Calculations on an Al dopant on a Ge site in Cu2 Ge1 Se4 Sr1 (Ama2) (under the most favorable growth conditions for the defect) with r²SCAN with HSE06 band edges yield a defect formation energy with E_F halfway between the VBM and CBM of 0.27 eV.

Calculations on a Ni dopant on a Zn site in ordered ZnTe₀.₅Se₀.₅ (Cm) (under growth conditions most conducive to the defect, on the 2a site at (0.24, 0, 0.75)) with r²SCAN+rVV10 with HSE06 band edges yield a defect formation energy with E_F halfway between the VBM and CBM of 0.76 eV.

Calculations on the O self-interstitial in ordered In₁.₅Ga₀.₅O₃ (R3̄) (under the most favorable growth conditions for the defect) with r²SCAN with HSE06 band edges yield an E_f(q = +1, E_F = E_VBM) of 1.76 eV, an E_f(q = 0, E_F = E_VBM) of 2.84 eV, an E_f(q = -1, E_F = E_VBM) of 6.14 eV and an E_f(q = -2, E_F = E_VBM) of 8.61 eV.

With r²SCAN+rVV10, we obtain for ordered Mg₀.₅Zn₀.₅Te (Pmn2₁) a Pugh's ratio B/G of 2.51, a P-wave velocity V_P of 3.82 km s⁻¹, a v_t of 1.95 km s⁻¹, an average sound speed v_avg of 2.18 km s⁻¹, a Debye temp. of 208 K and a minimum lattice thermal conductivity of 0.44 W/m-K.

With r²SCAN+U, we obtain for Li3Mn4O8 (C2/m) an effective density of states at the valence band edge at 300 K of 1.8e+20 per cm³, an E(VB) − E(VB−1) in the spin channel of the valence-band maximum of 0.06 eV and an energy separation between the spin-up and spin-down valence-band maxima of 0.16 eV.

Calculations on Sc3 Te4 (Pbam) with r²SCAN+rVV10 yield a 3d-projected local density of states at the Fermi level per eV per scandium atom of 0.70, a 5s-projected local density of states at the Fermi level per eV per tellurium atom of 0.002 and a 5p-projected local density of states at the Fermi level per eV per tellurium atom of 0.045.

Calculations on Ru vacancy in Ru3Al2Si3 (P-1) (site 2i at 0.37 0.03 0.23) with r²SCAN with HSE06 band edges yield a (0/-) acceptor level above the valence band of 0.00 eV, a (0/-) acceptor level below the conduction band of 0.60 eV, a (-/2-) double acceptor level above the valence band of 0.01 eV and a (-/2-) double acceptor level below the conduction band of 0.59 eV.

With r2SCAN meta-GGA, we obtain for the (100) surface of CsCl-type RhIn (Pm-3m) (ending in half a plane of In over Rh) a specific surface energy of 1.53 J/m².

Calculations on In1 Na5 S4 (P2₁/m) with r2SCAN meta-GGA yield a zz component of the In electric-field-gradient tensor in its principal axis system of -1.62 ×10²¹ V/m², a η_Q(In) of 0.67, a magnitude of the In quadrupole coupling constant of 30.2 MHz and a frequency of the uppermost In NQR line of 4.84 MHz.

With r2SCAN meta-GGA, we obtain for Mo4 O15 Y2 (P2₁/c) (at 300 kelvin) a volumetric specific heat at constant volume of 1.94 MJ/(m³ K).

With r2SCAN meta-GGA, we obtain for Fe3 Si5 Tm2 (P4/mnc) an E_f of -0.57 eV per atom.

With r²SCAN with HSE06 band edges, we obtain for an O vacancy in M-YTaO₄ (8f site at (0.24, 0.47, 0.21), most favorable growth conditions for the defect) an E_f(q = +2, E_F = E_VBM) of -5.58 eV, an E_f(q = +1, E_F = E_VBM) of -2.14 eV, an E_f(q = 0, E_F = E_VBM) of 1.71 eV, an E_f(q = -1, E_F = E_VBM) of 6.83 eV and an E_f(q = -2, E_F = E_VBM) of 12.43 eV.

Calculations on Fe2Co3Ga (P-3m1) with r2SCAN meta-GGA yield an elastic shear modulus of 113 GPa and a Young modulus of 286 GPa.

With r²SCAN + spin-orbit coupling, we obtain for Co1 Ge2 Mn1 Y1 (I4̄m2) an orbital magnetic moment of cobalt with spins along c of 0.063 μB.

Calculations on Cd2 Hg1 Mg3 S6 (P3m1) with PET-OMat-S (machine-learned potential) yield a wavenumber of the lowest-lying optical phonon at the Brillouin zone centre (negative if imaginary) of 26.11 cm-1.

Calculations on Fe14 Si1 W1 (Cmmm) with r2SCAN meta-GGA yield a zz component of the W electric-field-gradient tensor in its principal axis system of 13.9 ×10²¹ V/m², a η_Q(W) of 0.47, a zz component of the Si electric-field-gradient tensor in its principal axis system of -0.71 ×10²¹ V/m² and a η_Q(Si) of 0.86.